Crystal; Space group; Case; Functional; Photoluminescence linewidth at 300 K for recombination of a valence-band hole with the defect in charge state 0 [eV]
MgNb2O6; Pbcn; interstitial H; DD-RSH-CAM; 0.76